Calculated properties

PBE+D3(BJ) gives TaZr2HfSe8 in C2/m, monoclinic (+1.2% shear deformation between [001] and [010]) an E(ε) − E(0) of 0.492 meV/atom and a shear stress of 0.561 GPa.
Stillinger-Weber (force field) predicts that sphalerite ZnTe ((001) biaxial strain, ε∥ = -3.6%, ε⊥ = 0) has an E(ε) − E(0) of 29.94 meV/atom and an average of the two in-plane principal stresses (tension taken as positive) of -5.512 GPa.
PBE+D3(BJ) gives ordered Cd0.5Hg0.5S in P-4m2, tetragonal (+2.25% shear deformation between [110] and [001]) an E(ε) − E(0) of 0.916 meV/atom and a shear stress of 0.507 GPa.
PET-MAD-S 1.6+D3(BJ) (machine-learned potential) predicts that Ca3PCl3 perovskite ((001) biaxial strain, ε∥ = +3%, ε⊥ = 0) has an E(ε) − E(0) of 15.36 meV/atom and an average of the two in-plane principal stresses (tension taken as positive) of 2.921 GPa.
GFN1-xTB (tight binding) predicts that WS2 in P63/mmc (-1.2% biaxial strain in the (0001) plane) has an E(ε) − E(0) of 3.772 meV/atom and an average of the two in-plane principal stresses (tension taken as positive) of -3.010 GPa.
PET-MAD-S 1.6 (machine-learned potential) predicts that BaCu2S2 in I4/mmm (+3% biaxial strain in the (001) plane, other dimensions held) has an E(ε) − E(0) of 16.22 meV/atom and an average of the two in-plane principal stresses (tension taken as positive) of 4.204 GPa.
PBEsol predicts that a two-dimensional crystal of Bi2Se3 (+3.2% in-plane biaxial strain) has an E(ε) − E(0) of 8.003 meV/atom and a mean normal membrane stress (tension positive) of 0.943 N/m.
PBE predicts that zinc-blende HgTe (uniaxially strained by +0.8% along [110]) has an E(ε) − E(0) of 0.240 meV/atom and a σ (uniaxial, tension positive) of 0.276 GPa.
MACE-MPA-0 (machine-learned potential) predicts that AlBAs2 in P-4m2, tetragonal (uniaxially strained by +0.5% along [100]) has an E(ε) − E(0) of 0.149 meV/atom and a σ (uniaxial, tension positive) of 0.515 GPa.
PET-OMat-S+D3(BJ) (machine-learned potential) predicts that 2H-SiC in P63mc, hexagonal ((10-10) biaxial strain, ε∥ = +1%, ε⊥ = 0) has an E(ε) − E(0) of 3.628 meV/atom and an average of the two in-plane principal stresses (tension taken as positive) of 5.522 GPa.
PBEsol gives zinc-blende GaAs in F-43m, cubic (uniaxially strained by +2.4% along [110]) an E(ε) − E(0) of 4.250 meV/atom and a σ (uniaxial, tension positive) of 2.465 GPa.
PET-MAD-S 1.6 (machine-learned potential) gives Hf2Ni2Sn in P4/mbm (+2.25% uniaxial strain along [100], other dimensions held) an E(ε) − E(0) of 4.916 meV/atom and a σ (uniaxial, tension positive) of 4.108 GPa.
PET-OMAD-S (machine-learned potential) predicts that Hf2ZrTiO8 in P-42m (+1.5% uniaxial strain along [100], other dimensions held) has an E(ε) − E(0) of 2.700 meV/atom and a σ (uniaxial, tension positive) of 5.090 GPa.
MACE-MPA-0 (machine-learned potential) predicts that In2MnSnTe4 in I-42m (-0.8% biaxial strain in the (001) plane) has an E(ε) − E(0) of 0.306 meV/atom and an average of the two in-plane principal stresses (tension taken as positive) of -0.184 GPa.
PET-OMAD-S (machine-learned potential) predicts that diamond (C) (uniaxially strained by -0.8% along [001]) has an E(ε) − E(0) of 0.964 meV/atom and a σ (uniaxial, tension positive) of -7.150 GPa.
RPBE gives ordered Sc0.5Ga0.5N in R-3m, rhombohedral (under biaxial strain of -0.5% in the (0001) plane) an E(ε) − E(0) of 0.866 meV/atom and an average of the two in-plane principal stresses (tension taken as positive) of -2.340 GPa.
PBEsol gives Cd2CaP2 in P-3m1, trigonal (uniaxially strained by +1.6% along [11-20]) an E(ε) − E(0) of 1.665 meV/atom and a σ (uniaxial, tension positive) of 1.670 GPa.
MACE-MPA-0+D3(BJ) (machine-learned potential) gives orthorhombic SiS2 ((100) biaxial strain, ε∥ = +2.4%, ε⊥ = 0) an E(ε) − E(0) of 6.520 meV/atom and an average of the two in-plane principal stresses (tension taken as positive) of 1.686 GPa.
PBE gives delafossite CuAlO2 in R-3m (+1% biaxial strain in the (0001) plane) an E(ε) − E(0) of 1.847 meV/atom and an average of the two in-plane principal stresses (tension taken as positive) of 3.155 GPa.
GFN1-xTB (tight binding) gives zinc-blende BeSe (under biaxial strain of -2.25% in the (001) plane) an E(ε) − E(0) of 9.490 meV/atom and an average of the two in-plane principal stresses (tension taken as positive) of -4.099 GPa.
LDA predicts that antiperovskite Sr3NSb (under biaxial strain of +2.4% in the (111) plane) has an E(ε) − E(0) of 11.11 meV/atom and an average of the two in-plane principal stresses (tension taken as positive) of 2.726 GPa.
r²SCAN gives alpha-AlLiO2 (under biaxial strain of +1.6% in the (11-20) plane) an E(ε) − E(0) of 4.166 meV/atom and an average of the two in-plane principal stresses (tension taken as positive) of 5.655 GPa.
r²SCAN gives Sc3GaO6 in R3 (-1.5% biaxial strain in the (11-20) plane) an E(ε) − E(0) of 5.217 meV/atom and an average of the two in-plane principal stresses (tension taken as positive) of -4.761 GPa.
PBEsol predicts that NaCl-type BaS (under biaxial strain of +0.8% in the (001) plane) has an E(ε) − E(0) of 1.178 meV/atom and an average of the two in-plane principal stresses (tension taken as positive) of 0.886 GPa.